Simulation summary

Calculations on CoIr3Si2 (Pmc21) with r²SCAN yield a unit-cell volume of 155.8 Å³ and a number of atoms in the cell of 12. Calculations on Fe (I4/mmm, #139) with PBE yield a cell volume V (2 atoms) of 21.58 Å³. Calculations on Hf16NiAg8Te7 (P4mm, #99) with r²SCAN yield a cell volume of 713.6 Å³ and a number of atoms in the cell of 32. With r2SCAN+D3(BJ), we obtain for La2Hf2O5Se2 (I4/mmm, #139) a unit cell volume (Z = 2) of 404.7 Å³.